Simulation summary

1. Ti4Mo2Ga3C3 (C2/c): r²SCAN theoretical electronic band gap 0.00 eV
2. Zr3Ga5 (Pmmm): HSE06 theoretical electronic band gap 0.00 eV
3. cubic AlN (F-43m), (001) biaxial strain, ε_∥ = +2%, ε_⊥ = 0: GW (G₀W₀@PBE) theoretical electronic band gap 4.46 eV [measured: unstrained AlN (zincblende, F-43m): band gap = 5.34 eV]
4. CdHfN2 (R-3m): r²SCAN theoretical electronic band gap 2.13 eV
5. CsRb3Pt2Sb4 (Amm2): GGA-PBEsol theoretical electronic band gap 0.52 eV
6. In2GaAl3As6 (P31m): HSE06 theoretical electronic band gap 1.56 eV
7. InAu2SnBi (C2/m): HISS theoretical electronic band gap 0.00 eV
8. Er2GeO5 (P21/c): HSE06 (remark: 4f levels left out) theoretical electronic band gap 5.60 eV
9. C14H16Cl2N2O6 (P-1), at 8 GPa: r²SCAN+D3(BJ)-ATM theoretical electronic band gap 1.48 eV
10. Nb2MoO8 (Cmm2), start: r²SCAN: GW (G₀W₀@r²SCAN) theoretical electronic band gap 3.03 eV
11. Na2Ni2PtO6 (C2/m): HSE06 theoretical electronic band gap 2.06 eV
12. ScZr2Rh2 (Cmcm): r²SCAN theoretical electronic band gap 0.00 eV